DFT results

When K2EuNb5O15 (space group No. 55) is calculated with r²SCAN, the opposite-spin valence band edge below the VBM is 0.16 eV and the spin splitting between the conduction band edges is 1.73 eV. When C12H8CdN8 (space group No. 15) is calculated with r2SCAN+rVV10, the average Bader volume of Cd is 15.7 Å3, the average Bader volume of C is 9.7 Å3, the average Bader volume of N is 14.1 Å3 and the average Bader volume of H is 6.0 Å3. We ran r2SCAN+D3(BJ) on a sheet of VSn2Se6 (space group No. 162) (2L) and found that its cleaving energy is 0.2 J m⁻². We ran r2SCAN shifted to the HSE06 gap on Cs2U3O8(TeO3)2 (space group No. 2) and found that its n (λ = 589 nm, E at 7° to c) is 1.83, its RI at 589 nm (vibration direction 48° from b) is 1.87 and its index of refraction at 589 nm along a principal axis tilted 35° from a is 1.92.